The point defect Pr_Cd in CdInSbTe (space group R3m, rhombohedral) was studied in r²SCAN+rVV10 with HSE06 band edges (remark: 4f levels left out), where its ε(1+/0) − Ev equals 0.81 eV and its Ec − ε(1+/0) equals 0.00 eV.
Within ensemble Monte Carlo (on r²SCAN's valleys corrected by HSE06), Y3GaS6 (space group Cmc21, orthorhombic) (remark: with couplings borrowed from higher states) is found to have a peak electron drift velocity of 0.636 10⁷ cm/s, a field required for 90% of maximum electron velocity of 340 kV/cm, a longitudinal electron mobility (∥ E, Monte Carlo) of 32 cm² V⁻¹ s⁻¹, a mean electron energy ⟨E⟩ (F = 100 kV/cm) of 0.047 eV, an electron v_avg from x = 0 to 50 nm under an applied field of 100 kV/cm of 0.27 10⁷ cm/s and a drift velocity of electrons in an electric field of 100 kV/cm of 0.27 10⁷ cm/s.
La4MgIn12 (space group Im-3m, cubic) was studied in DFT-r2SCAN, where its atomic volume equals 27 Å³ per atom.
Within DFT-r2SCAN, BaNd2PtO5 (space group P4/mbm, tetragonal) is found to have a shear modulus G of 57.8 GPa, a Young's modulus of elasticity of 152 GPa, a Poisson's ratio σ of 0.31, a mass per unit volume of 8.53 g/cm³, a bulk modulus of elasticity of 137 GPa and an elastic anisotropy index Aᵁ of 0.28.
C12H9NOS2 (space group P21/c, monoclinic) (at 1 GPa) was studied in r²SCAN+rVV10, where its hole effective mass (harmonic mean over directions) equals 1.590 m₀.
A (1-10)-oriented surface of BiPa2S6 (space group P-1, triclinic) was studied in r²SCAN+rVV10, where its surface energy per unit area equals 0.6 J m-2.
Within r²SCAN with HSE06 band edges, the point defect H_i in CuZn2AlS4 (space group I-42m, tetragonal) (at the defect's most favorable μ limit) is found to have an E_f(q = +1, EF = E_VBM) of 0.57 eV, an E_f(q = 0, EF = E_VBM) of 2.41 eV and an E_f(q = -1, EF = E_VBM) of 3.91 eV.
Mg3IrPt2Bi3 (space group P3m1, trigonal) was studied in Meep, on r²SCAN+rVV10, where its dense-line contrast of the mask equals 96.0 % and its reticle-induced offset in best focus between two pitches equals 6.2 nm.
Within r²SCAN+rVV10, Pm-3m LaZn(111) on R-3c InF3(0001) is found to have a d_min (film–substrate) of 2.28 Å and an interface dipole of -2.23 eV.
Within DFT-r2SCAN, a (010)-oriented surface of BiCuPdS3 (space group P212121, orthorhombic) (top layer BiCuPdS3, then BiCuPdS3, pattern: 1 of 2 that end so) is found to have a surface energy per unit area of 0.7 J m-2.
Within DFT-r2SCAN, Ir2Zn3Al8 (space group Cmmm, orthorhombic) is found to have a mean Bader atomic volume of iridium of 38.7 Å3, a mean Bader atomic volume of zinc of 21.4 Å3 and a mean Bader atomic volume of aluminum of 9.1 Å3.
Within DFT-r2SCAN, Mg6AgZn2 (space group P-3m1) is found to have a ρλ product along the least favorable axis of 14.4 ×10⁻¹⁶ Ω m².